First-principles data

Calculations on rubidium magnesium tin chloride (Rb<sub>4</sub>Mg<sub>3</sub>SnCl<sub>12</sub>) (#229) with r²SCAN+rVV10 yield an electric field gradient (EFG) V<sub>zz</sub> at rubidium nuclei of 1.25 ×10²¹ V/m², a η<sub>Q</sub>(Rb) of 0.00, a Rb quadrupolar coupling constant C<sub>Q</sub> (absolute value) of 4.05 MHz, a highest ν<sub>NQR</sub>(Rb) of 2.02 MHz, an electric field gradient (EFG) V<sub>zz</sub> at magnesium nuclei of -1.15 ×10²¹ V/m² and a η<sub>Q</sub>(Mg) of 0.00.
With r²SCAN+U, we obtain for Tl3UF8 (I4/mmm) an electric field gradient (EFG) V<sub>zz</sub> at fluorine nuclei of 5.58 ×10²¹ V/m² and a η<sub>Q</sub>(F) of 0.15.
Calculations on SrAuNpTe3 (Cmcm) with r²SCAN+rVV10 yield an electric field gradient (EFG) V<sub>zz</sub> at strontium nuclei of -2.35 ×10²¹ V/m², a η<sub>Q</sub>(Sr) of 0.13, a Sr quadrupolar coupling constant C<sub>Q</sub> (absolute value) of 17.3 MHz and a highest ν<sub>NQR</sub>(Sr) of 2.89 MHz.
Calculations on NaMn<sub>2</sub>AsO<sub>6</sub> (#146) with r²SCAN+U yield an electric field gradient (EFG) V<sub>zz</sub> at sodium nuclei of 0.31 ×10²¹ V/m², a η<sub>Q</sub>(Na) of 0.00, a Na quadrupolar coupling constant C<sub>Q</sub> (absolute value) of 0.782 MHz, a highest ν<sub>NQR</sub>(Na) of 0.391 MHz, an electric field gradient (EFG) V<sub>zz</sub> at arsenic nuclei of 0.47 ×10²¹ V/m² and a η<sub>Q</sub>(As) of 0.00.
Calculations on Cu3RuO6 (R-3) with r²SCAN+U yield an electric field gradient (EFG) V<sub>zz</sub> at copper nuclei of -13.1 ×10²¹ V/m², a η<sub>Q</sub>(Cu) of 0.04, a Cu quadrupolar coupling constant C<sub>Q</sub> (absolute value) of 69.6 MHz and a highest ν<sub>NQR</sub>(Cu) of 34.8 MHz.
Calculations on C11H10N4O (Aea2) with r²SCAN+rVV10 yield an electric field gradient (EFG) V<sub>zz</sub> at oxygen nuclei of -14.8 ×10²¹ V/m², a η<sub>Q</sub>(O) of 0.36, an O quadrupolar coupling constant C<sub>Q</sub> (absolute value) of 9.14 MHz and a highest ν<sub>NQR</sub>(O) of 2.68 MHz.
Calculations on C<sub>14</sub>H<sub>14</sub>CdN<sub>2</sub>O<sub>5</sub> (#2) with r²SCAN+rVV10 yield an electric field gradient (EFG) V<sub>zz</sub> at cadmium nuclei of 6.38 ×10²¹ V/m² and a η<sub>Q</sub>(Cd) of 0.18.
Calculations on Nb2NiSn (P4/mmm) with DFT (r2SCAN) yield an electric field gradient (EFG) V<sub>zz</sub> at niobium nuclei of -3.55 ×10²¹ V/m², a η<sub>Q</sub>(Nb) of 0.27, a Nb quadrupolar coupling constant C<sub>Q</sub> (absolute value) of 27.5 MHz, a highest ν<sub>NQR</sub>(Nb) of 4.56 MHz, an electric field gradient (EFG) V<sub>zz</sub> at nickel nuclei of -2.73 ×10²¹ V/m² and a η<sub>Q</sub>(Ni) of 0.00.
Calculations on Rb2Ni2PdS4 (Fmmm) with DFT (r2SCAN) yield an electric field gradient (EFG) V<sub>zz</sub> at rubidium nuclei of -3.50 ×10²¹ V/m², a η<sub>Q</sub>(Rb) of 0.22, a Rb quadrupolar coupling constant C<sub>Q</sub> (absolute value) of 11.3 MHz, a highest ν<sub>NQR</sub>(Rb) of 5.70 MHz, an electric field gradient (EFG) V<sub>zz</sub> at nickel nuclei of -12.1 ×10²¹ V/m² and a η<sub>Q</sub>(Ni) of 0.45.
Calculations on RhPtGa3 (Immm) with DFT (r2SCAN) yield an electric field gradient (EFG) V<sub>zz</sub> at rhodium nuclei of -6.28 ×10²¹ V/m² and a η<sub>Q</sub>(Rh) of 0.03.
Calculations on Nb4GeC2N (P-6m2) with DFT (r2SCAN) yield an electric field gradient (EFG) V<sub>zz</sub> at nitrogen nuclei of -0.32 ×10²¹ V/m², a η<sub>Q</sub>(N) of 0.00, a N quadrupolar coupling constant C<sub>Q</sub> (absolute value) of 0.159 MHz and a highest ν<sub>NQR</sub>(N) of 0.119 MHz.
With r²SCAN+U+rVV10, we obtain for potassium cobalt iridium chloride (KCoIrCl<sub>6</sub>) (#5) an electric field gradient (EFG) V<sub>zz</sub> at potassium nuclei of -1.61 ×10²¹ V/m², a η<sub>Q</sub>(K) of 0.02, a K quadrupolar coupling constant C<sub>Q</sub> (absolute value) of 2.34 MHz, a highest ν<sub>NQR</sub>(K) of 1.17 MHz, an electric field gradient (EFG) V<sub>zz</sub> at cobalt nuclei of 8.69 ×10²¹ V/m² and a η<sub>Q</sub>(Co) of 0.07.